Simulation summary

r²SCAN run on Ho₃GaO₆ (No. 36) finished: conventional cell volume (Z = 4) = 518.4 Å³
r2SCAN+U run on Ba3BiFe2O8 (P-3m1) finished: conventional cell volume = 233.9 Å³, number of formula units Z = 1
DFT-LDA run on BaZnPbGa2 (Imm2) finished: conventional cell volume = 235.9 Å³, number of atoms in the cell = 10
PET-OMAD-S (machine-learned potential) run on WAlO₄ (No. 65) finished: conventional cell volume = 119.2 Å³, number of atoms in the cell = 12
r²SCAN run on TaVIr₂Ge₂ (No. 122) finished: conventional cell volume = 409.4 Å³, number of atoms in the cell = 24, volume per atom = 17.06 Å³
GGA-PBEsol run on In₂B (No. 2) finished: conventional cell volume = 1516 Å³, number of formula units Z = 24, volume per atom = 21.05 Å³
GGA-PBEsol run on CuPt-ordered InGaSb2 (R3m) finished: conventional cell volume (hexagonal axes) = 378.9 Å³, number of formula units Z = 3
GGA-PBE run on Ho₂YMn₂Si₃ (No. 63) finished: conventional cell volume (32 atoms) = 609.0 Å³
revTPSS run on Sr₂SnH₈ (No. 12) finished: conventional cell volume (Z = 2) = 320.6 Å³
r²SCAN run on Rb₂PtAs₂ (No. 62) finished: conventional cell volume (Z = 4) = 692.6 Å³
WC run on Pd₅InSb (No. 123) finished: conventional cell volume = 120.6 Å³, number of atoms in the cell = 7
BEEF-vdW run on LaNi₂SbN (No. 63) finished: conventional cell volume = 335.9 Å³, number of formula units Z = 4
r2SCAN+rVV10 run on CuZn2ScO4 (P-3m1) finished: conventional cell volume (Z = 1) = 97.12 Å³
r²SCAN run on GaAl2BN4 (I-42m) finished: conventional cell volume (16 atoms) = 149.6 Å³, volume per atom = 9.353 Å³
r²SCAN run on Sr2TcO4 (I4/mmm) finished: conventional cell volume = 195.3 Å³, number of formula units Z = 2
HSE run on MnTlAl₂ (No. 139) (remark: not the ground state) finished: conventional cell volume = 153.9 Å³, number of atoms in the cell = 8